Calculated properties

At the HSE06 level, tetragonal ZrTiPd (space group P4/nmm, #129) shows a conventional cell volume of 107.4 Å³, a number of atoms in the cell of 6 and a volume per atom of 17.90 Å³.
According to MACE-MPA-0+D3(BJ) (machine-learned potential), CdZnTe2 (space group P3m1) has a unit cell volume (4 atoms) of 127.2 Å³.
At the r2SCAN level, orthorhombic HfMnB4 (space group Cmmm, #65) shows a cell volume (Z = 4) of 210.2 Å³.
According to r2SCAN, tetragonal KBS2O8 (space group P-4, #81) has a conventional cell volume of 161.5 Å³ and a number of atoms in the cell of 12.
According to r2SCAN, orthorhombic Pd4Ag3 (space group Immm, #71) has a unit cell volume (14 atoms) of 222.2 Å³.
According to r2SCAN, monoclinic HfTa4C2N2 (space group C2/m, #12) has a cell volume (Z = 2) of 217.9 Å³.
According to r²SCANh, hexagonal RbAgTe (space group P-6m2, #187) has a unit-cell volume of 104.2 Å³ and a number of formula units Z of 1.
According to PBE, calcite-type CrBO3 has a unit cell volume (hexagonal axes, 30 atoms) of 265.2 Å³.
At the MACE-MPA-0 (machine-learned potential) level, trigonal Mg2HgZn3Te6 (space group P3m1, #156) shows a volume of the conventional unit cell (Z = 1) of 390.3 Å³ and a volume per atom of 32.53 Å³.
At the LDA level, TaFeIr2 (space group I-4m2) (remark: not the ground state; doubtful) shows a volume of the conventional unit cell (Z = 2) of 109.4 Å³.
According to r2SCAN, trigonal CuCo2Se3 (space group P-3m1, #164) has a unit-cell volume of 854.9 Å³ and a number of formula units Z of 8.
According to WC, SrSnSSe (space group Pmm2) has a cell volume V of 109.3 Å³ and a number of formula units Z of 1.